DFT results

[DFT (r2SCAN)] EuFe2Al8 in Pbam: g(E_F) = 0.38 per eV per atom